We ran HSE06, on the structure from r²SCAN, of the electrons alone, at long wavelengths on NaCdS3C3N3 (P6_3/m, hexagonal) and found that its birefringence in HSE06 is 0.017 and its refractive index in HSE06 is 1.518.

We ran HSE06, on the structure from r²SCAN, of the electrons alone, at long wavelengths on AgKF4 (C2/m, monoclinic) and found that its birefringence in HSE06 is 0.231 and its refractive index in HSE06 is 1.508.

When NaB2AsO6 (R-3, rhombohedral) is calculated with HSE06, on the structure from r²SCAN, of the electrons alone, at long wavelengths, the birefringence in HSE06 is 0.201 and the refractive index in HSE06 is 1.697.